First-principles data

compound, space group, theory, volume of the conventional unit cell [Å³], number of formula units Z
MgY3C, Pm-3m, r2SCAN, 124.5, 1